First-principles data

Sn<sub>2</sub>SbTe<sub>4</sub> (Fdd2) by SevenNet-0 (machine-learned potential) -> cell volume (56 atoms) 2028 Å³